Simulation summary

Pd7MnGe2 (I4/mmm), (001) slab by DFT (r2SCAN) -> surface energy γ 1.45 J/m2
ZrSn4S10 (C2/m), sheet, 1 layer by r2SCAN+D3(BJ) -> cleavage energy 0.29 J/m2